ordered Hf0.5Ti0.5CoBi (No. 6) by r²SCAN shifted to the HSE06 gap → refractive index extrapolated to infinite wavelength 4.37, electronic contribution to the dielectric constant 19.1, refractive index at 589 nm 7.22, zero-frequency electronic birefringence Δn(0) 0.011, double refraction for 589 nm light 0.238, absorption threshold for vertical transitions at α = 1 μm⁻¹ 1.74 eV
1T-ZrS2 (P-3m1), F on S's site by DD-RSH-CAM (remark: further charges may be stable) → (0/+1) charge transition level above the VBM 1.88 eV, (0/+1) charge transition level below the CBM 0.02 eV
C2Mg6O7Ti3 (No. 164) by r2SCAN → magnetic moment 0.00 μB/atom
zinc-blende Si0.5Ge0.5, Ge-site vacancy adjacent to Si-site Sb, an ordered alloy by r2SCAN (remark: Sb_Si–v_Ge(0) can rearrange into a lower defect; Sb_Si–v_Ge(-1) can rearrange into a lower defect; Sb_Si–v_Ge can rearrange into a lower defect) → (−1/0) charge transition level above the VBM 0.06 eV
AgCl5Li4 (No. 156) by r²SCAN+SOC → valence-band spin-splitting energy 5 meV, linear-in-k valence-band spin-splitting parameter 0.10 eV Å, spin-splitting energy ΔE (CB) 0.00 meV
AsCaF7 (No. 2) by r²SCAN+SOC → valence-band spin-splitting energy 0.00 meV, linear-in-k valence-band spin-splitting parameter 0.00 eV Å, spin-splitting energy ΔE (CB) 0.00 meV, k-linear conduction-band spin-splitting coefficient 0.00 eV Å
ordered Cd0.5Zn0.5S0.75Te0.25 (No. 160), -1% biaxial strain in the (0001) plane by r2SCAN → energy difference ΔE with respect to the unstrained lattice 1.585 meV per atom, direction-averaged in-plane stress σip (positive for tension) -1.044 GPa
Ba2CeLi2O5 (No. 12) by HSE06 → calculated energy band gap 4.02 eV
P63/mmc MnTe(10-10) on P63mc PbI2(0001) [4H polytype] by r²SCAN+rVV10 with HSE06 band edges → valence band step from PbI2 to MnTe 1.30 eV, conduction band step from PbI2 to MnTe 0.168 eV
Br7Cs4U (No. 12) by r²SCAN+U → DOS effective mass md* of the conduction band 2.6 m_e, CB effective density of states at 300 K 1.1e+20 cm^-3, splitting between the lowest CB and the next like-spin CB 0.00 eV, energy distance to the bottom of the conduction band of opposite spin 0.60 eV, effective hole mass 31 m_e, density-of-states mass md* for holes 17 m_e
silicon carbide (SiC) (No. 156), Si-site P, site 1b at 1/3 2/3 0.6 by HSE06 → (0/+1) charge transition level above the VBM 2.58 eV, (0/+1) charge transition level below the CBM 0.05 eV [experimental value: SiC (6H, P63mc): defect level below the conduction band = 0.07 eV (for P, donor, one of two levels), defect level below the conduction band = 80 meV (for P, donor, shallowest level)]
C2H6AlBr3Te (No. 57) by r²SCAN+rVV10 → distance to the convex hull 56 meV per atom, atomisation energy per atom 3.56 eV atom⁻¹, theoretical density 3.07 g cm⁻³, ΔEf with SOC -0.473 eV atom⁻¹
Ag3AuLa2 (No. 25) by r2SCAN → calculated band gap with SOC 0.00 eV
ordered Mg0.25Hg0.25Cd0.5Te (No. 8) by GW (G0W0@r²SCAN) → calculated energy band gap 1.43 eV
Hf4TaW3Si4 (I-42m), -1.5% biaxial strain in the (001) plane by HISS → energy difference ΔE with respect to the unstrained lattice 11.02 meV per atom, direction-averaged in-plane stress σip (positive for tension) -7.243 GPa
AlBi2Sr (No. 123) by r²SCAN+D4 → E_form -0.29 eV atom⁻¹